{"compound": "Cr3 N1 Pd1", "space_group": "#221", "method": "LDA", "cell volume V (Z = 1) [Å³]": 53.43}
{"compound": "PbGe5Se6", "space_group": "P-62m", "method": "r2SCAN+rVV10", "cell volume [Å³]": 281.0, "number of formula units Z": 1, "volume per atom [Å³]": 23.41}
{"compound": "Mn7SnN2", "space_group": "P4/mmm", "method": "r2SCAN", "conventional cell volume (Z = 1) [Å³]": 131.4, "volume per atom [Å³]": 13.14}
{"compound": "filled skutterudite CeFe4Sb12", "method": "r2SCAN", "unit-cell volume [Å³]": 762.6, "number of atoms in the cell": 34}